First-principles data

Crystal & Space group & System & Functional & Result \\
\hline
BaZnCO$_{3}$F$_{2}$ & P6$_{3}$/m & F-site Br, 1 in 12 & r2SCAN & computed widest band gap in the vicinity of the Fermi level 5.359 eV; computed HOMO-LUMO gap 5.359 eV \\
PdNi$_{4}$Cu$_{4}$(001) & I4/mmm & 3.5 Å film & HSE06 & computed E$_{g}$ 0.00 eV \\